Simulation summary

At the r2SCAN meta-GGA level, Ti3W3Al2 (R32) shows a formation energy of -0.17 eV/atom.